Calculated properties

compound  space group  functional  result  experimental value
Ca4P2O  No. 139  r2SCAN+rVV10  theoretical band gap Eg 1.6 eV  -
c-BN  -  GGA-PBEsol  formation enthalpy -1.4 eV/atom  formation enthalpy -266.1 kJ/mol (cubic (c-BN), 298 K)